DFT results

formula  space group  system  functional  remark  highest phonon wavenumber at q = 0 (without LO–TO splitting) [cm^-1]
Cr3Rh  Pm-3n  -  DFT-r2SCAN  without LO-TO splitting  275
Co4PtAl5  P4/mmm  -  DFT-PBEsol  without LO-TO splitting  411
Cs3NaMoWO8  P3m1  +1% biaxial strain in the (0001) plane  DFT-PBEsol  without LO-TO splitting  924
AcGaF6  R-3m  at a pressure of 12 GPa  DFT-HSE06  without LO-TO splitting  645